Simulation summary

amorphous Si53Al41Ti6 oxynitride with 26% N was studied in r²SCAN (remark: a learned potential made the glass), where its formation energy equals -2.444 eV/atom.

Within r²SCAN, melt-quenched amorphous Si20.1Mg11.3Sc8.9O49.6N10.2 (remark: a learned potential made the glass) is found to have a formation energy of -2.728 eV/atom.

melt-quenched amorphous Ta-doped SiO2 (5 cation % Ta) was studied in r²SCAN (remark: a learned potential made the glass), where its formation energy equals -2.913 eV/atom.

melt-quenched amorphous Si23Ta9.5Al4O38.7N24.7 was studied in r²SCAN (remark: a learned potential made the glass), where its formation energy equals -2.099 eV/atom.

amorphous La64Si36 oxide was studied in r²SCAN (remark: a learned potential made the glass), where its formation energy equals -3.474 eV/atom.

Within r²SCAN, amorphous Si49La42Ti9 oxynitride with 36% N (remark: a learned potential made the glass) is found to have a formation energy of -2.591 eV/atom.

Within r²SCAN, melt-quenched amorphous La-Si-Ti-O (cation ratio La:Si:Ti = 56:35:9) (remark: a learned potential made the glass) is found to have a formation energy of -3.443 eV/atom.

melt-quenched amorphous Si22.3Mg16.5Ti2.5O44N14.7 was studied in r²SCAN (remark: a learned potential made the glass), where its formation energy equals -2.427 eV/atom.